Calculations on ZnNdSbO (P4/nmm) with r²SCAN yield a dω_max/dP of 6.0 cm-1/GPa, a mode gamma of the highest-energy phonon of 0.92, a minimum mode Grüneisen parameter γ_min (ω ≥ 50 cm-1) of 0.64 and an incompressibility of 68 GPa.
With r²SCAN, we obtain for CdMgSi2P4 (I-4) a dω_max/dP of 8.0 cm-1/GPa, a mode gamma of the highest-energy phonon of 1.35, a minimum mode Grüneisen parameter γ_min (ω ≥ 50 cm-1) of -0.9 and an incompressibility of 81 GPa.
When CaGeO3 (Pnma) is measured, the bulk modulus is 198 GPa (perovskite, isotropic aggregate). With r²SCAN, we obtain for CaGeO3 perovskite (Pnma) a dω_max/dP of 6.9 cm-1/GPa, a mode gamma of the highest-energy phonon of 1.72, a minimum mode Grüneisen parameter γ_min (ω ≥ 50 cm-1) of 0.6 and an incompressibility of 199 GPa.
With r²SCAN, we obtain for Ni3S2 (R32) a dω_max/dP of 5.2 cm-1/GPa, a mode gamma of the highest-energy phonon of 2.00, a minimum mode Grüneisen parameter γ_min (ω ≥ 50 cm-1) of 1.23 and an incompressibility of 138 GPa.
With r²SCAN, we obtain for PrIr2Ge2 (P4/nmm) a dω_max/dP of 3.4 cm-1/GPa, a mode gamma of the highest-energy phonon of 2.04, a minimum mode Grüneisen parameter γ_min (ω ≥ 50 cm-1) of 0.2 and an incompressibility of 167 GPa.
With r²SCAN, we obtain for Pd2La2O7 (Fd-3m) a dω_max/dP of 6.3 cm-1/GPa, a mode gamma of the highest-energy phonon of 1.95, a minimum mode Grüneisen parameter γ_min (ω ≥ 50 cm-1) of 0.4 and an incompressibility of 178 GPa.
Calculations on dolomite-type MgSnB2O6 with r²SCAN yield a dω_max/dP of 4.8 cm-1/GPa, a mode gamma of the highest-energy phonon of 0.57, a minimum mode Grüneisen parameter γ_min (ω ≥ 50 cm-1) of -0.09 and an incompressibility of 148 GPa.
Calculations on Ta2O5 (C2/m) with r²SCAN+rVV10 yield a dω_max/dP of 7.1 cm-1/GPa, a mode gamma of the highest-energy phonon of 1.56 and an incompressibility of 222 GPa.
Calculations on GaY3S6 (Cmc21) with r²SCAN yield a dω_max/dP of 4.8 cm-1/GPa, a mode gamma of the highest-energy phonon of 0.88, a minimum mode Grüneisen parameter γ_min (ω ≥ 50 cm-1) of 0.3 and an incompressibility of 69 GPa.
Calculations on olivine-type SnMn2Se4 with r²SCAN+rVV10 yield a dω_max/dP of 4.3 cm-1/GPa, a mode gamma of the highest-energy phonon of 0.84, a minimum mode Grüneisen parameter γ_min (ω ≥ 50 cm-1) of -1.6 and an incompressibility of 51 GPa.
With r²SCAN, we obtain for Cu2B2SeS3 (C2) a dω_max/dP of 6.7 cm-1/GPa, a mode gamma of the highest-energy phonon of 1.20, a minimum mode Grüneisen parameter γ_min (ω ≥ 50 cm-1) of 0.1 and an incompressibility of 116 GPa.
Calculations on Al2NiY (Cmcm) with r²SCAN yield a dω_max/dP of 4.5 cm-1/GPa, a mode gamma of the highest-energy phonon of 1.18, a minimum mode Grüneisen parameter γ_min (ω ≥ 50 cm-1) of 0.64 and an incompressibility of 95 GPa.